Simulation summary

We ran r2SCAN+rVV10 on orthorhombic HfSiC₂ (Pmm2) and found that its unit cell volume is 49.41 Å³ and its number of atoms in the cell is 4. When half-Heusler HfIrSb (F-43m) is calculated with SCAN, the volume of the conventional unit cell (12 atoms) is 242.4 Å³ and the volume per atom is 20.20 Å³. When orthorhombic GdCoGa₂ (Cmmm) is calculated with BEEF-vdW, the cell volume V (16 atoms) is 299.4 Å³. When tetragonal Ca₃Ga₂O₆ (I4/mmm) is calculated with hybrid DFT (HSE06), the volume of the conventional unit cell (Z = 2) is 269.5 Å³ and the volume per atom is 12.25 Å³. We ran DFT (r2SCAN) on MnZr24W7N48 (Cm) and found that its unit cell volume is 1989 Å³, its number of atoms in the cell is 160 and its volume per atom is 12.43 Å³. We ran r2SCAN+rVV10 on orthorhombic Er₁₅Ga₂Si₁₄ (Imm2) and found that its unit cell volume (62 atoms) is 1278 Å³. When orthorhombic ZrTi₃Ge₂ (Fmm2) is calculated with DFT (PBEsol), the unit cell volume is 401.8 Å³ and the number of atoms in the cell is 24. When tetragonal Mg₂AuCu (P4/mmm) is calculated with DFT (r2SCAN), the unit-cell volume (Z = 1) is 65.57 Å³. We ran vdW-DF2 on orthorhombic Bi₂ZnB₂O₇ (Pba2) and found that its cell volume is 629.3 Å³ and its number of atoms in the cell is 48. When monoclinic Na₂CdTiSe₄ (Pc) is calculated with r2SCAN+rVV10, the conventional cell volume (Z = 2) is 463.8 Å³. We ran DFT (PBE) on trigonal Pb₃Ge₁₃ (P3m1) and found that its conventional cell volume (16 atoms) is 436.4 Å³. When monoclinic CdIn₂SnSb₄ (Cm) is calculated with PET-OMAD-S (machine-learned potential), the conventional cell volume is 550.5 Å³, the number of atoms in the cell is 16 and the volume per atom is 34.41 Å³. When orthorhombic RhPt₂Zn (Cmmm) is calculated with DFT (r2SCAN), the volume of the conventional unit cell (Z = 2) is 114.9 Å³ and the volume per atom is 14.36 Å³. When orthorhombic Ca₄Ag₃Au (Pmm2) is calculated with DFT (r2SCAN), the cell volume V is 210.6 Å³, the number of formula units Z is 1 and the volume per atom is 26.33 Å³. We ran DFT (r2SCAN) on orthorhombic Ti₂GaGe₃ (Amm2) and found that its volume of the unit cell (12 atoms) is 190.4 Å³. When monoclinic C₁₃H₁₀ClNO (P2₁) is calculated with r2SCAN+rVV10, the volume of the conventional unit cell is 541.8 Å³ and the number of formula units Z is 2. We ran r2SCAN+U on triclinic Fe₃CrV₂(PO₄)₆ (P1) and found that its conventional cell volume is 424.8 Å³ and its number of atoms in the cell is 36. When TiFeP (Pnma) is calculated with DFT (r2SCAN), the unit cell volume (12 atoms) is 150.8 Å³. When trigonal In₂GaAs₃ (P3m1) is calculated with DFT-LDA, the unit cell volume is 155.0 Å³ and the number of formula units Z is 1. When O2-LiCoO₂ is calculated with r2SCAN+rVV10, the unit cell volume is 63.44 Å³, the number of atoms in the cell is 8 and the volume per atom is 7.930 Å³. When rhombohedral BaSrO₂ (R-3m) is calculated with DFT (r2SCAN), the unit-cell volume (hexagonal axes) is 230.0 Å³ and the number of formula units Z is 3. We ran hybrid DFT (HSE06) on rhombohedral La₂H₂TeF₂ (R-3m) and found that its conventional cell volume (hexagonal axes, Z = 3) is 368.8 Å³ and its volume per atom is 17.56 Å³. When rhombohedral Nb₂IrCo (R-3m) is calculated with MACE-MPA-0 (machine-learned potential), the unit cell volume (hexagonal axes, 12 atoms) is 189.6 Å³. When tetragonal ZrTi₂CuCd₂ (I4/mmm) is calculated with hybrid DFT (HSE06), the unit cell volume is 444.3 Å³ and the number of atoms in the cell is 24. We ran hybrid DFT (HSE06) on rhombohedral La₂Rh₃Ni (R-3m) and found that its unit-cell volume (hexagonal axes) is 321.2 Å³ and its number of formula units Z is 3. We ran DFT (r2SCAN) on orthorhombic Cu₂AgIn (Imm2) and found that its unit cell volume is 122.9 Å³ and its number of formula units Z is 2. We ran EAM (force field) on Ti2Ni (I4/mmm) and found that its unit cell volume is 92.16 Å³ and its number of formula units Z is 2. We ran DFT (r2SCAN) on Dy2O3 (P-3m1) and found that its unit-cell volume is 67.20 Å³, its number of atoms in the cell is 5 and its volume per atom is 13.44 Å³. When tetragonal RhCo₂Al₃ (P4/mmm) is calculated with DFT (r2SCAN), the unit cell volume is 71.91 Å³ and the number of formula units Z is 1. We ran BEEF-vdW on orthorhombic Ta₃W₃Li₄ (Amm2) and found that its volume of the unit cell (Z = 2) is 334.2 Å³. When orthorhombic Ti₂Be₂Al (Cmmm) is calculated with DFT (r2SCAN), the cell volume is 131.3 Å³ and the number of formula units Z is 2. We ran DFT (r2SCAN) on monoclinic MoWSb₃ (Cm) and found that its conventional cell volume is 426.5 Å³ and its number of atoms in the cell is 20.